Zn2Co2N (P4/mmm) was studied in PBEsol+DMFT, where its electronic specific heat coefficient C_el/T equals 14.330 mJ/(mol K²). Within PBEsol+DMFT, NbTa₂W₃ (P4/mmm) is found to have an electronic specific heat coefficient C_el/T of 10.734 mJ/(mol K²). Within r²SCAN, Cu₄InZn (F4̄3m) is found to have an energy above the convex hull of 72 meV atom⁻¹, a cohesive energy of 3.24 eV per atom, a D(E_F) of 0.40 per eV per atom, a band value of the electronic specific heat coefficient of 5.70 mJ/(mol K²) and a crystallographic density D_x of 8.80 g/cm3. Np₂O₉Rb₃Sr (P3̄m1) was studied in r²SCAN, where its energy above the convex hull equals 51 meV atom⁻¹, its cohesive energy equals 5.28 eV per atom, its D(E_F) equals 0.74 per eV per atom, its band value of the electronic specific heat coefficient equals 26.4 mJ/(mol K²), its crystallographic density D_x equals 6.32 g/cm3 and its ΔE_f with SOC equals -2.765 eV per atom. Within r2SCAN+rVV10, GaLiNa₂Sb₂ (Ibam) is found to have an energy above the convex hull of 24 meV atom⁻¹, a cohesive energy of 2.61 eV per atom, a D(E_F) of 0.02 per eV per atom, a band value of the electronic specific heat coefficient of 0.30 mJ/(mol K²), a crystallographic density D_x of 4.06 g/cm3 and a ΔE_f with SOC of -0.527 eV per atom. Nb₂TaW₃ (Cmm2) (in the unit cell of TaW₃Mo₂) was studied in PBEsol+DMFT, where its electronic specific heat coefficient C_el/T equals 9.498 mJ/(mol K²). Al₂Mg₂Pt₃ (R3̄m) was studied in r²SCAN, where its energy above the convex hull equals 0.0 meV atom⁻¹, its cohesive energy equals 4.95 eV per atom, its D(E_F) equals 0.20 per eV per atom, its band value of the electronic specific heat coefficient equals 3.36 mJ/(mol K²), its crystallographic density D_x equals 9.99 g/cm3 and its ΔE_f with SOC equals -0.972 eV per atom. sanbornite (BaO₅Si₂) was studied in r²SCAN, where its vibrational entropy S_vib at T = 50 K equals 14.4 J/(mol K), its vibrational entropy S_vib at T = 100 K equals 44.8 J/(mol K), its vibrational entropy S_vib at T = 200 K equals 101.6 J/(mol K), its vibrational entropy S_vib at T = 298 K equals 148.8 J/(mol K), its vibrational entropy S_vib at T = 600 K equals 256.8 J/(mol K) and its vibrational entropy S_vib at T = 1000 K equals 349.6 J/(mol K). In the lab, it shows a standard entropy of 36.8 cal/(mol K) (298 K).